Simulation summary

Within PBE+U, Ni3Cu2SnO8 (nickel copper tin oxide) [No. 186] is found to have a cell volume V of 304.6 Å³ and a number of formula units Z of 2.

Within rigid-ion Morse (force field), Ge3SiO8 [C2/m] is found to have a cell volume V of 219.3 Å³ and a number of atoms in the cell of 24.

Cs3RbV2O7 (cesium rubidium vanadium oxide) [No. 12] was studied in r2SCAN, where its cell volume V equals 550.2 Å³ and its number of atoms in the cell equals 26.

BaAg2SiS2Te2 [C2] was studied in PET-MAD-S 1.6 (machine-learned potential), where its cell volume V (16 atoms) equals 443.2 Å³.

Zr2CN [Pmmn] was studied in PBEsol, where its cell volume V (8 atoms) equals 98.22 Å³.

Within HSEsol, HgCdSSe [No. 156] is found to have a cell volume V of 106.1 Å³ and a number of formula units Z of 1.

Within PBE, Li2Zn [I4/mmm] is found to have a cell volume V of 98.81 Å³, a number of formula units Z of 2 and a volume per atom of 16.47 Å³.

Within PBEsol, ordered CdS0.625Se0.375 [No. 156] is found to have a cell volume V (16 atoms) of 415.1 Å³ and a volume per atom of 25.94 Å³.

Within r2SCAN, orthorhombic InLaO3 is found to have a cell volume V of 281.6 Å³, a number of formula units Z of 4 and a volume per atom of 14.08 Å³.

TaVB4 (tantalum vanadium boride) [No. 71] was studied in HISS, where its cell volume V equals 99.85 Å³, its number of atoms in the cell equals 12 and its volume per atom equals 8.321 Å³.

Within r2SCAN+D3(BJ)-ATM, VAl3O4Cl4 [No. 42] is found to have a cell volume V (48 atoms) of 733.2 Å³.

Within PET-OMat-S (machine-learned potential), BaZn2Sb2 [P-3m1] is found to have a cell volume V (Z = 1) of 149.8 Å³.